We ran r2SCAN meta-GGA on Nb3GaCN (P-3m1) and found that its plasma frequency is 3.86 eV, its rms Fermi velocity is 4.54 ×10⁵ m/s, its resistivity times mean free path is 16.4 ×10⁻¹⁶ Ω m², its lowest plasma frequency is 1.96 eV, its highest plasma frequency is 4.52 eV and its resistivity times mean free path along best axis is 12.2 ×10⁻¹⁶ Ω m².

We ran r2SCAN meta-GGA on tetragonal Sc3PdO (I4/mcm) and found that its plasma frequency is 2.94 eV, its rms Fermi velocity is 2.52 ×10⁵ m/s, its resistivity times mean free path is 16.0 ×10⁻¹⁶ Ω m², its lowest plasma frequency is 2.93 eV, its highest plasma frequency is 2.95 eV and its resistivity times mean free path along best axis is 15.2 ×10⁻¹⁶ Ω m².

When tetragonal Y2InAlC (P4/mmm) is calculated with r2SCAN meta-GGA, the plasma frequency is 2.77 eV, the rms Fermi velocity is 5.21 ×10⁵ m/s, the resistivity times mean free path is 35.2 ×10⁻¹⁶ Ω m², the lowest plasma frequency is 2.75 eV, the highest plasma frequency is 2.77 eV and the resistivity times mean free path along best axis is 34.7 ×10⁻¹⁶ Ω m².

We ran r2SCAN meta-GGA on rhombohedral Nb3Mo3Si2 (R32) and found that its plasma frequency is 3.18 eV, its rms Fermi velocity is 4.11 ×10⁵ m/s, its resistivity times mean free path is 20.7 ×10⁻¹⁶ Ω m², its lowest plasma frequency is 3.17 eV, its highest plasma frequency is 3.21 eV and its resistivity times mean free path along best axis is 20.4 ×10⁻¹⁶ Ω m².

We ran r2SCAN meta-GGA on tetragonal Ti5NbMn4 (P4/mmm) and found that its plasma frequency is 4.27 eV, its rms Fermi velocity is 3.45 ×10⁵ m/s, its resistivity times mean free path is 9.77 ×10⁻¹⁶ Ω m², its lowest plasma frequency is 1.55 eV, its highest plasma frequency is 5.11 eV and its resistivity times mean free path along best axis is 6.78 ×10⁻¹⁶ Ω m².

We ran r2SCAN meta-GGA on Ta2Ru3Pt3 (Pmmm) and found that its plasma frequency is 4.80 eV, its rms Fermi velocity is 5.72 ×10⁵ m/s, its resistivity times mean free path is 12.9 ×10⁻¹⁶ Ω m², its lowest plasma frequency is 3.65 eV, its highest plasma frequency is 5.51 eV and its resistivity times mean free path along best axis is 10.2 ×10⁻¹⁶ Ω m².

When tetragonal LaZr2Pd9 (P4/mmm) is calculated with r2SCAN meta-GGA, the plasma frequency is 3.32 eV, the rms Fermi velocity is 7.79 ×10⁵ m/s, the resistivity times mean free path is 36.2 ×10⁻¹⁶ Ω m², the lowest plasma frequency is 3.13 eV, the highest plasma frequency is 3.42 eV and the resistivity times mean free path along best axis is 32.0 ×10⁻¹⁶ Ω m².

When tetragonal Ni11Ge2Se4 (P4mm) is calculated with r2SCAN+rVV10, the plasma frequency is 2.92 eV, the rms Fermi velocity is 3.24 ×10⁵ m/s, the resistivity times mean free path is 19.9 ×10⁻¹⁶ Ω m², the lowest plasma frequency is 0.58 eV, the highest plasma frequency is 3.56 eV and the resistivity times mean free path along best axis is 13.5 ×10⁻¹⁶ Ω m².

We ran r2SCAN+rVV10 on monoclinic Bi3SbTe2 (C2/c) and found that its plasma frequency is 6.84 eV, its rms Fermi velocity is 9.24 ×10⁵ m/s, its resistivity times mean free path is 10.6 ×10⁻¹⁶ Ω m², its lowest plasma frequency is 5.60 eV, its highest plasma frequency is 7.80 eV and its resistivity times mean free path along best axis is 8.55 ×10⁻¹⁶ Ω m².

We ran r2SCAN meta-GGA on tetragonal YFe2Al2B (P4/mmm) and found that its plasma frequency is 2.47 eV, its rms Fermi velocity is 2.63 ×10⁵ m/s, its resistivity times mean free path is 23.2 ×10⁻¹⁶ Ω m², its lowest plasma frequency is 2.39 eV, its highest plasma frequency is 2.51 eV and its resistivity times mean free path along best axis is 22.6 ×10⁻¹⁶ Ω m².

When IrPt2Zn5 (I4/mmm) is calculated with r2SCAN meta-GGA, the plasma frequency is 6.54 eV, the rms Fermi velocity is 8.77 ×10⁵ m/s, the resistivity times mean free path is 10.4 ×10⁻¹⁶ Ω m², the lowest plasma frequency is 4.84 eV, the highest plasma frequency is 7.25 eV and the resistivity times mean free path along best axis is 8.27 ×10⁻¹⁶ Ω m².

We ran r2SCAN meta-GGA on tetragonal Sr2Mg4AgAu3 (P-4m2) and found that its plasma frequency is 4.89 eV, its rms Fermi velocity is 6.82 ×10⁵ m/s, its resistivity times mean free path is 15.1 ×10⁻¹⁶ Ω m², its lowest plasma frequency is 4.02 eV, its highest plasma frequency is 5.27 eV and its resistivity times mean free path along best axis is 12.7 ×10⁻¹⁶ Ω m².

We ran r2SCAN meta-GGA on HfTaRu2 (Fm-3m) and found that its plasma frequency is 5.11 eV, its rms Fermi velocity is 4.45 ×10⁵ m/s, its resistivity times mean free path is 9.67 ×10⁻¹⁶ Ω m² and its spin polarisation of current is 14 %.

We ran r2SCAN meta-GGA on orthorhombic YNi2In3 (Cmcm) and found that its plasma frequency is 3.74 eV, its rms Fermi velocity is 4.40 ×10⁵ m/s, its resistivity times mean free path is 16.6 ×10⁻¹⁶ Ω m², its lowest plasma frequency is 3.42 eV, its highest plasma frequency is 4.17 eV and its resistivity times mean free path along best axis is 14.1 ×10⁻¹⁶ Ω m².

When rhombohedral La2NiIr3 (R-3m) is calculated with r2SCAN meta-GGA, the plasma frequency is 3.36 eV, the rms Fermi velocity is 3.78 ×10⁵ m/s, the resistivity times mean free path is 17.3 ×10⁻¹⁶ Ω m², the lowest plasma frequency is 3.33 eV, the highest plasma frequency is 3.37 eV and the resistivity times mean free path along best axis is 16.8 ×10⁻¹⁶ Ω m².

When tetragonal RhAl2 (I4/mmm) is calculated with r2SCAN meta-GGA, the plasma frequency is 4.65 eV, the rms Fermi velocity is 6.64 ×10⁵ m/s, the resistivity times mean free path is 15.2 ×10⁻¹⁶ Ω m², the lowest plasma frequency is 4.16 eV, the highest plasma frequency is 4.88 eV and the resistivity times mean free path along best axis is 14.1 ×10⁻¹⁶ Ω m².